First-principles data

CoPt6Cu [Fm-3m] / r2SCAN / reflectivity (450 nm): 67 % / reflectivity (550 nm): 70 % / reflectivity (633 nm): 73 % / reflectivity (650 nm): 74 %
amorphous Al-B-Ca-Si-O (cation ratio Al:B:Ca:Si = 39:22:20:19) / r2SCAN+rVV10 (remark: a learned potential made the glass) / density ρ: 2.71 g/cm3
Tl4ZrS4 [P-1] / r2SCAN+rVV10 shifted to the HSE06 gap / principal index of refraction at λ = 589 nm with vibration direction 5° from c: 3.52 / refractive index at 589 nm in a direction 31° from the a axis: 3.62 / 589 nm refractive index along an indicatrix axis inclined at 26° to b: 3.63
Ga4P2SbAs [Pm], 2 + 2 superlattice / r2SCAN / calculated electronic band gap: 0.6 eV
Ba2HfS4 [I4/mmm], neutral Ba vacancy, Ba-rich / r2SCAN+rVV10 / variation of the total magnetic moment: 0.0 Bohr magnetons
Li4RhNbO6 [C2] / r2SCAN shifted to the HSE06 gap / index of refraction at 589 nm for light polarized perpendicular to the ab-plane: 2.11 / n (E ∥ b, λ = 589 nm): 2.30 / refractive index na at 589 nm: 2.31
ordered CaHf0.5Zr0.5O3 [P21/c], point defect Ca_Zr, at the allowed chemical potentials that minimize its formation energy / r2SCAN with HSE06 band edges (remark: further charges may be stable) / ΔHf (EF = E_VBM + Eg/2): 0.34 eV
MnCr2Se4 [C2/m], (110) surface, ending in Se over Cr / r2SCAN / mean specific surface energy: 0.76 J/m² / offset of occupied surface levels above the VB edge: 0.18 eV / energy separation of unfilled surface states below the conduction-band bottom: 0.18 eV / average tensile surface stress (τ11 + τ22)/2: 0.4 N/m
Ir4PtGa5 [P4/mmm] / r2SCAN / C11: 399 GPa / C12: 111 GPa / C13: 196 GPa / C33: 277 GPa / C44: 39.8 GPa / C66: 65.2 GPa
Ba3GeO5 [P4/ncc], (001) slab, terminated by a half-occupied layer of Ba over O, from the bulk band edges / HSE06 / surface electron affinity χ: -2.1 eV
Mg5Ga [Amm2] / r2SCAN / intraband plasma frequency: 6.49 eV / Fermi velocity vF (rms): 9.75 ×10⁵ m/s / resistivity–mean free path product (ρλ): 12.1 ×10⁻¹⁶ Ω m² / smallest principal plasma frequency: 6.09 eV / ωp,max: 6.88 eV / electrical resistivity times electron mean free path (ρ·λ) for transport along the best axis: 10.9 ×10⁻¹⁶ Ω m²
Ge2C [I-4m2] / MS-B86bl / calculated electronic band gap: 0.0 eV
In0.625Al0.375As0.875P0.125/InAlP (In fraction 0.875) heterojunction, coherently strained to (001)-oriented InP / HSE06 + SOC / conduction-band edge of In0.875Al0.125P above that of In0.625Al0.375As0.875P0.125: 0.071 eV / valence-band edge of In0.625Al0.375As0.875P0.125 above that of In0.875Al0.125P: 0.242 eV / calculated bandgap of In0.625Al0.375As0.875P0.125: 1.259 eV / calculated bandgap of In0.875Al0.125P: 1.573 eV
CoPS [Pca21] / r2SCAN / maximum polar-mode LO frequency ωLO: 497 1/cm
Li2(OH)I [Pnma] / r2SCAN / E_f: -1.6 eV atom⁻¹
calcite-type AlBO3, T/K = 300 / r2SCAN / size of cubic forces relative to harmonic forces in per cent for classical thermal motion: 11 / four-phonon percentage of the total scattering rate of heat-carrying phonons: 3 / percentage contribution of tunneling to thermal conductivity: 1
Ta4CoNi [I422] / r2SCAN / cell volume per atom: 15 Å³/atom
NbMo2Te4Se2 [R3m] / r2SCAN+rVV10 / logarithmic derivative of the magnetic moment with respect to volume: 1.37 / incompressibility K: 32.4 GPa
Ti2ZnO [Cmcm] / r2SCAN / closest Ti–O contact distance: 2.05 Å / nearest-neighbour spacing d(Zn–Zn): 2.45 Å
La2AgAl3 [Cm] / r2SCAN / absorptive part ε2 of the interband dielectric function averaged from 800 to 2500 nm: 40
RuO(OH) [Pmn21] / r2SCAN / shear modulus μ: 85 GPa / Young's modulus E: 223 GPa
CrTaTe4 [C2/m] / r2SCAN+rVV10 / average net Bader charge per Cr atom: 0.98 e / average net Bader charge per Ta atom: 1.44 e / average net Bader charge per Te atom: -0.60 e
MoO3-II, point defect V_O, on the 2e position, fractional coordinates 0.6, 0.25, 0.18 / HSE06 (remark: further charges may be stable) / emission FWHM at 300 K for hole capture in charge state +1: 0.60 eV
beta-MoB2, T/K = 600 / r2SCAN / size of cubic forces relative to harmonic forces in per cent for classical thermal motion: 18 / four-phonon percentage of the total scattering rate of heat-carrying phonons: 4 / percentage contribution of tunneling to thermal conductivity: 1